First-principles data

When Mg5RhPt6 in Immm is calculated with r²SCAN, the unscreened plasma energy of free electrons is 3.79 eV, the least unscreened plasma energy over polarisations is 2.84 eV, the lowest plasmon is 16.24 eV, the plasmonic quality −ε1/ε2 at 633 nm is 0.45, the sunlight absorbed by an opaque piece is 33 % and the daylight through a 10 nm film is 22 %.
When Ca3Ge5 in #189 is calculated with r²SCAN, the unscreened plasma energy of free electrons is 3.07 eV, the least unscreened plasma energy over polarisations is 2.81 eV, the lowest plasmon is 14.43 eV, the interband onset is 0.53 eV and the sunlight absorbed by an opaque piece is 52 %.
We ran r²SCAN on Sr2Ni3AgSb4 in #115 and found that its unscreened plasma energy of free electrons is 3.87 eV, its least unscreened plasma energy over polarisations is 3.29 eV, its lowest plasmon is 13.80 eV, its plasmonic quality −ε1/ε2 at 633 nm is 0.24, its sunlight absorbed by an opaque piece is 46 % and its daylight through a 10 nm film is 53 %.
We ran r²SCAN on Ca3Cd2Ga in P-3m1 and found that its unscreened plasma energy of free electrons is 5.41 eV, its lowest plasmon is 10.44 eV, its plasmonic quality −ε1/ε2 at 633 nm is 0.63, its sunlight absorbed by an opaque piece is 31 %, its daylight through a 10 nm film is 39 % and its width of hyperbolic range is 0.00 eV.
We ran r²SCAN on ZrIr4Sn6 in #121 and found that its unscreened plasma energy of free electrons is 2.88 eV, its least unscreened plasma energy over polarisations is 2.37 eV, its lowest plasmon is 15.96 eV, its sunlight absorbed by an opaque piece is 54 %, its daylight through a 10 nm film is 31 % and its width of hyperbolic range is 0.00 eV.
We ran r²SCAN on GdMn12 in Imm2 and found that its unscreened plasma energy of free electrons is 1.20 eV, its least unscreened plasma energy over polarisations is 0.80 eV, its lowest plasmon is 13.14 eV, its sunlight absorbed by an opaque piece is 47 %, its daylight through a 10 nm film is 28 % and its width of hyperbolic range is 0.00 eV.
We ran r²SCAN on Sr3CaCu in #221 and found that its unscreened plasma energy of free electrons is 3.42 eV, its lowest plasmon is 4.56 eV, its width of clear window above plasmon is 0.00 eV, its plasmonic quality −ε1/ε2 at 633 nm is 1.7, its sunlight absorbed by an opaque piece is 33 % and its daylight through a 10 nm film is 61 %.
When LaCo3Ga2 in P6/mmm is calculated with r²SCAN, the unscreened plasma energy of free electrons is 2.79 eV, the least unscreened plasma energy over polarisations is 2.41 eV, the lowest plasmon is 14.32 eV, the plasmonic quality −ε1/ε2 at 633 nm is 0.04, the sunlight absorbed by an opaque piece is 43 % and the daylight through a 10 nm film is 22 %.
We ran r²SCAN on Ca4Ni3In16 in #123 and found that its unscreened plasma energy of free electrons is 3.28 eV, its least unscreened plasma energy over polarisations is 3.10 eV, its lowest plasmon is 11.85 eV, its plasmonic quality −ε1/ε2 at 633 nm is 0.65, its sunlight absorbed by an opaque piece is 29 % and its daylight through a 10 nm film is 17 %.
When ZrTiCSe in #187 is calculated with r²SCAN, the unscreened plasma energy of free electrons is 2.61 eV, the least unscreened plasma energy over polarisations is 2.02 eV, the lowest plasmon is 8.57 eV, the sunlight absorbed by an opaque piece is 49 %, the daylight through a 10 nm film is 40 % and the width of hyperbolic range is 0.00 eV.
When TiTa4Fe5 in #123 is calculated with r²SCAN, the unscreened plasma energy of free electrons is 4.69 eV, the least unscreened plasma energy over polarisations is 4.37 eV, the lowest plasmon is 20.88 eV, the sunlight absorbed by an opaque piece is 43 %, the daylight through a 10 nm film is 19 % and the width of hyperbolic range is 0.00 eV.
When Sr5YZn6 in #65 is calculated with r²SCAN, the unscreened plasma energy of free electrons is 3.59 eV, the least unscreened plasma energy over polarisations is 2.98 eV, the lowest plasmon is 10.11 eV, the plasmonic quality −ε1/ε2 at 633 nm is 0.27, the sunlight absorbed by an opaque piece is 35 % and the daylight through a 10 nm film is 33 %.
When BaPdScS3 in #63 is calculated with r²SCAN, the unscreened plasma energy of free electrons is 1.85 eV, the least unscreened plasma energy over polarisations is 0.91 eV, the lowest plasmon is 1.29 eV, the width of clear window above plasmon is 0.00 eV, the sunlight absorbed by an opaque piece is 71 % and the daylight through a 10 nm film is 65 %.
When LaTiN2 in #129 is calculated with r²SCAN, the unscreened plasma energy of free electrons is 3.64 eV, the least unscreened plasma energy over polarisations is 3.38 eV, the lowest plasmon is 2.17 eV, the interband onset is 0.42 eV, the width of clear window above plasmon is 0.00 eV and the plasmonic quality −ε1/ε2 at 633 nm is 0.53.
We ran r²SCAN on LaNiZn in #12 and found that its unscreened plasma energy of free electrons is 3.30 eV, its least unscreened plasma energy over polarisations is 2.88 eV, its lowest plasmon is 12.25 eV, its plasmonic quality −ε1/ε2 at 633 nm is 0.24, its sunlight absorbed by an opaque piece is 40 % and its daylight through a 10 nm film is 28 %.
We ran r²SCAN on SnNb3O6 in #193 and found that its unscreened plasma energy of free electrons is 2.07 eV, its least unscreened plasma energy over polarisations is 0.19 eV, its lowest plasmon is 0.86 eV, its width of clear window above plasmon is 1.06 eV, its sunlight absorbed by an opaque piece is 74 % and its daylight through a 10 nm film is 66 %.